GGA-PBEsol gives RuP3 (P-1) a conventional cell volume of 240.0 Å³, a number of atoms in the cell of 16 and a volume per atom of 15.00 Å³.
r²SCAN gives osbornite (TiN) a conventional cell volume of 76.28 Å³ and a number of formula units Z of 4.
PET-OMat-S+D3(BJ) (machine-learned potential) predicts that MgHg2Se3 (Cm) has a cell volume V (Z = 2) of 338.4 Å³.
GGA-PBEsol predicts that Sc2AsP (P4/mmm) has a cell volume V of 75.87 Å³ and a number of formula units Z of 1.